US₂Br₂ [C2/m, No. 12] by r2SCAN+rVV10 => energy above hull 0.0 meV/atom, cohesive energy 4.41 eV/atom, density 5.18 g/cm³, formation energy with spin-orbit coupling -1.378 eV/atom